MgSnBr6 in R-3, -1.5% biaxial strain in the (0001) plane / GGA-PBEsol / volume 27.5 Å³ per atom
K2MgBr2I2 in I4/mmm / HSE / volume 36.2 Å³ per atom
Cd3InTa2Pd18 in I4mm, #107 / HSE12s / calculated band gap 0.00 eV
Sr2PdGa7 in P-4m2, #115 / r²SCAN / volume 20.5 Å³ per atom
TaVMo in P4/nmm, #129 / r²SCAN / unscreened plasma energy of free electrons 6.22 eV / least unscreened plasma energy over polarisations 4.68 eV / lowest plasmon 14.75 eV / plasmonic quality −ε1/ε2 at 633 nm 0.03 / sunlight absorbed by an opaque piece 35 % / daylight through a 10 nm film 17 %
Ca2PtGaO6 in P21/c, #14 / r²SCAN / rms displacement along one axis at 0 K (Ca) 0.047 Å / rms displacement along one axis at 0 K (Pt) 0.025 Å / rms displacement along one axis at 0 K (Ga) 0.036 Å / rms displacement along one axis at 0 K (O) 0.055 Å
Ca3Cr3N5 in P-1, #2 / r²SCAN / formation energy -0.91 eV per atom
SnSi3O8 in C2, +1.5% biaxial strain in the (001) plane / GGA-PBEsol (remark: doubtful) / hole mass (harmonic mean over directions) 4.919 m_e
cubic Sc2O3 in Ia-3, F on O's site next to N on O's site / HSE / binding energy (positive if they attract) (Fermi level at mid-gap) 0.34 eV / binding energy (positive if they attract) (Fermi level at the conduction band's bottom) -0.21 eV / binding energy (positive if they attract) (between neutral defects) 3.43 eV
Ca2TiSnSi2O10 in P-1 / r²SCAN / density 4.05 g/cm³ / energy above competing phases 1 meV/atom / cohesive energy 6.15 eV/atom
Y3C in Immm, #71, (001) face / r²SCAN+rVV10 / surface energy 1.00 J/m²
Zr3TiS8 in R-3m, #166 / r²SCAN+rVV10 / mean on site force constant (Zr) 175 N/m / mean on site force constant (Ti) 129 N/m / mean on site force constant (S) 127 N/m
delafossite ScCuO2 in R-3m, +1% biaxial strain in the (11-20) plane / rigid-ion Morse (force field) / energy relative to the unstrained cell 3.105 meV/atom / mean in-plane stress, positive in tension 3.828 GPa
Y4GeTe3 in Cmmm, #65, temperature: 1600 / PET-MAD, by classical dynamics at 300 K / linear thermal expansion at 300 K in dynamics under a universal potential 13.3 10⁻⁶/K
C10H7ClN4 in P-1, #2 / r²SCAN+rVV10 / mean Bader basin volume (C) 9.4 Å³ / mean Bader basin volume (H) 6.8 Å³ / mean Bader basin volume (N) 14.4 Å³ / mean Bader basin volume (Cl) 31.0 Å³
Zr2Pt9Al in P4/mmm / r²SCAN / absorption of a small sphere in water (400 to 700 nm) 8.1 μm²/μm³ / absorption of a small sphere in water (700 to 1350 nm) 2.5 μm²/μm³
Cu4GeP8 in I41/a, #88 / r²SCAN+rVV10 / density 4.49 g/cm³ / energy above competing phases 13 meV/atom / cohesive energy 3.91 eV/atom
amorphous SiH (atomic ratio Si:H = 74:26, mass density 1.986 g cm⁻³) / r²SCAN with HSE06's shift (remark: a learned potential made the glass; this method failed a lab check: refractive index) / refractive index at 633 nm 3.625
NaAlTe2 in I4/mcm, #140, (110) face, a half-occupied layer of Na termination above Te / r²SCAN+rVV10 / surface energy 0.26 J/m²
CaInAl in P-6m2 / r²SCAN / states at the Fermi level per eV per atom of its element (Ca 3d) 0.45 / states at the Fermi level per eV per atom of its element (In 5s) 0.034 / states at the Fermi level per eV per atom of its element (In 5p) 0.30 / states at the Fermi level per eV per atom of its element (Al 3p) 0.33
CsTiSe3 in P-1, #2 / r²SCAN+rVV10 / volume 30.8 Å³ per atom
CaHfO3 in Imma / r²SCAN / field gradient Vzz (Ca) -2.97 ×10²¹ V/m² / field gradient's asymmetry (Ca) 0.51 / quadrupole coupling size (Ca) 2.93 MHz / highest NQR line (Ca) 0.610 MHz / field gradient Vzz (Hf) -7.07 ×10²¹ V/m² / field gradient's asymmetry (Hf) 0.17
Ti6TaAl5 in Cmmm, #65 / r²SCAN / plasma frequency 2.07 eV / rms Fermi velocity 1.85 ×10⁵ m/s / resistivity times mean free path 22.5 ×10⁻¹⁶ Ω m² / lowest plasma frequency 1.95 eV / highest plasma frequency 2.13 eV / resistivity times mean free path along best axis 21.1 ×10⁻¹⁶ Ω m²
LiMo2O5(AsO4) in Pmmn, #59 / r²SCAN / nearest neighbours (As–O) 1.67 Å / nearest neighbours (Mo–O) 1.70 Å / nearest neighbours (Li–O) 2.00 Å
Pd2PtGa2 in Cmc21, #36 / r²SCAN / interband ε2 (0.5 eV) 70 / interband ε2 (0.75 eV) 49 / interband ε2 (1 eV) 25 / interband ε2 (1.25 eV) 24 / interband ε2 (1.5 eV) 25 / interband ε2 (2 eV) 17
Cu2CdGeTeSe3 in Cm, #8, Li atom occupying a Cd lattice site (Li_Cd) / HSE / transition level above valence band (0/-1) 0.04 eV / transition level below conduction band (0/-1) 0.76 eV
Y5SbS5 in C2/m / r²SCAN+rVV10 / interband ε2 (3 eV) 3.1 / interband ε2 (5 eV) 7.1
Ba2CaAs2 in Ibam, #72 / r²SCAN / formation energy -1.36 eV per atom
Cs2TaF7 in C2/c / r²SCAN / energy above hull 27 meV/atom / cohesive energy 4.99 eV/atom / density 5.12 g/cm³ / formation energy with spin-orbit coupling -3.445 eV/atom
GaAlSb2 in I-42d, #122, Al vacancy (v_Al) diffusion, ion charge: 3, path: the easiest / r²SCAN+rVV10 on a learned potential's paths / migration barrier 1.75 eV
ZrTiIr in Pnma, #62 / r²SCAN / quadrupole coupling size (Ti) 14.5 MHz / highest NQR line (Ti) 2.95 MHz
Ba2NpMoO6 in C2/m, #12 / HSE / calculated band gap 1.33 eV